Simulation summary

| crystal | symmetry | theory | remark | result |
|---|---|---|---|---|
| Sc₂FeSnC | P4/mmm, #123 | DFT (r2SCAN) | - | CIE 1976 lightness 72; CIE a* -1; yellowness (b*) 0.00; chroma C* 1 |
| zinc-blende BeTe(110) with a tetragonal InGaAs₂(112) [zincblende (110)] overlayer | - | r²SCAN+rVV10 | not checked against measurements | VBO (InGaAs₂ relative to BeTe) 0.27 eV; CBO (InGaAs₂ relative to BeTe) -1.53 eV |